trigonal Ta₃Nb₂Fe₇ (P3̄m1), double counting: fixed, bands: r2scan, kelvin: 600 by r²SCAN+DMFT at 600 K with a fixed double counting -> magnetic-ion contribution to the states at the poorer edge of the DMFT gap (0 if there is no gap or a wide band sets it) 0.00 %
Hf2Mo2C3 (C2/m) by PBEsol+DMFT at 600 K with a fixed double counting -> magnetic-ion contribution to the states at the poorer edge of the DMFT gap (0 if there is no gap or a wide band sets it) 0.00 %